Calculated properties

1. LiNiGa (space group P63/mmc): DFT-r2SCAN reflectance (λ = 450 nm) 46 %, reflectance (λ = 550 nm) 56 %, reflectance (λ = 633 nm) 66 %, reflectance (λ = 650 nm) 68 %
2. HfSe2 (space group P-3m1), temperature: 300: Boltzmann equation in r²SCAN+rVV10 average κ_L at 300 K (BTE, r2SCAN) 8.35 W/(m·K), worst-direction phonon thermal conductivity k_ph at 300 K (Boltzmann transport, r2SCAN) 2.21 W/(m·K), ratio of κ_L in the most conductive direction to that in the least conductive at 300 K (Boltzmann transport, r²SCAN) 5.15, ⟨Γ/ω⟩ (phonon BTE, r2SCAN, 300 K) 2.76 %, r2SCAN BTE coherent share of κ_lat at 300 K 0.84 %
3. Pr2ScRhO6 (space group P2_1/c): r²SCAN shifted to the HSE06 gap n (λ = 589 nm, E nearly ⊥ ab) 2.22, principal refractive index at 589 nm (5° from a) 2.25, index of refraction along b at a wavelength of 589 nm 2.26
4. Na4Np3PuS8 (space group R-3m): DFT-r2SCAN formation energy per atom -1.94 eV atom⁻¹
5. Mn2Cl2BrI (space group Cm), neutral native Mn interstitial (Mn_i), simulation box of 24 atoms: r²SCAN+rVV10 (remark: doubtful: the moment doesn't fit the electron count, so bands are partly filled on this k-mesh) total magnetic moment per cell 4.18 μ_B, maximum local spin moment 4.568 μ_B
6. Mg3BeH4F4 (space group C2): DFT-PBEsol (remark: doubtful) electron effective mass m* 0.95 m_0
7. MgCdO2 (space group R-3m): DD-r²SCANH with spin-orbit coupling excess of the smallest direct bandgap over the fundamental bandgap at the DD-r2SCANH level 0.49 eV
8. FeU2S5 (space group C2/c): DFT-r2SCAN gravimetric heat capacity at constant volume (298 K) 0.267 J g⁻¹ K⁻¹
9. MgCoGe (space group P4/nmm), -0.75% (001) biaxial strain: PET-OMAD-S (machine-learned potential) energy relative to the unstrained structure 0.941 meV atom⁻¹, half-trace of the in-plane stress tensor (compression negative) -1.347 GPa
10. SiTe (space group R3m): HSE06+D3 mean atomic volume 23.0 Å³/atom
11. WPtAg (space group P4/nmm), -1.2% (001) biaxial strain: DFT-r2SCAN near-Fermi-level density of states (DOS, window half-width ≈ 0.2 eV) 0.445 states/eV per atom, energy relative to the unstrained structure 5.975 meV atom⁻¹, half-trace of the in-plane stress tensor (compression negative) -4.911 GPa
12. Tl4AsBi3 (space group P-43m): PBEsol+D3 (remark: doubtful: it includes the strain energy of another functional's geometry) formation energy per atom 0.23 eV atom⁻¹
13. AgCuIn2Te2Se2 (space group C2): r²SCAN+rVV10 Ag 4d PDOS per atom integrated over occupied states 9.9, Ag 4d-band center vs. VBM (occupied states) -3.84 eV, Cu 3d PDOS per atom integrated over occupied states 9.8, Cu 3d-band center vs. VBM (occupied states) -1.88 eV, In 5s PDOS per atom integrated over occupied states 1.1, In 5s-band center vs. VBM (occupied states) -6.36 eV
14. Sn3AsSe2 (space group I4/mmm): r²SCAN+rVV10 imaginary part of the interband dielectric function at 0.5 eV 37, imaginary part of the interband dielectric function at 0.75 eV 33, imaginary part of the interband dielectric function at 1 eV 27, imaginary part of the interband dielectric function at 1.25 eV 30, imaginary part of the interband dielectric function at 1.5 eV 28, imaginary part of the interband dielectric function at 2 eV 45
15. CaLa2PtO6 (space group P2_1/c), temperature: 600 K: DFT-r2SCAN upper cut-off frequency enclosing 50% of the integrated spectral thermal conductivity κ(ω) for 100 nm grains 58 1/cm, upper cut-off frequency enclosing 90% of the integrated spectral thermal conductivity κ(ω) for 100 nm grains 162 1/cm
16. olivine Cd2GeO4: DFT-r2SCAN ρ 6.24 g/cc, E_hull (compound itself excluded from the hull) -33 meV atom⁻¹, atomization energy per atom 4.05 eV atom⁻¹; vs observed: density = 6.4 g/cm³ (olivine, direct density measurement)